Calculated properties

When Cu2GaAlSe4 [I-4, tetragonal] is calculated with DFT (r2SCAN), the vibrational frequency with the highest IR intensity is 348 cm-1, the absolute infrared intensity of the most intense band is 602 km/mol, the sum of infrared (IR) band intensities is 1566 km/mol and the highest polar LO phonon frequency is 366 cm-1.